DFT results

BiGeSbO₆ (P312, #149) was studied in DFT (r2SCAN), where its volume of the unit cell (Z = 1) equals 114.8 Å³.
SrLaMgPN₄ (I4̄, #82) was studied in hybrid DFT (HSE06), where its volume of the unit cell equals 225.0 Å³, its number of formula units Z equals 2 and its volume per atom equals 14.06 Å³.
Within rVV10, PbZnSe₂ (P3m1, #156) is found to have a volume of the unit cell (Z = 1) of 122.7 Å³.
orthorhombic PbHfO₃ (Pbam, #55) was studied in optB88-vdW, where its volume of the unit cell equals 569.2 Å³ and its number of formula units Z equals 8.
Within DFT (r2SCAN), CaPdCd₂ (Pnma, #62) is found to have a volume of the unit cell of 357.4 Å³, a number of atoms in the cell of 16 and a volume per atom of 22.34 Å³.
GaAl₂BN₄ (Imm2, #44) was studied in DFT (r2SCAN), where its volume of the unit cell (16 atoms) equals 159.9 Å³.
Within PBE0, Sr₂CaHf₃(BO₃)₆ (R3, #146) is found to have a volume of the unit cell (hexagonal axes, Z = 3) of 1076 Å³ and a volume per atom of 11.95 Å³.
ZnHfS₂O (Cc, #9) was studied in DFT (r2SCAN), where its volume of the unit cell (Z = 4) equals 348.4 Å³.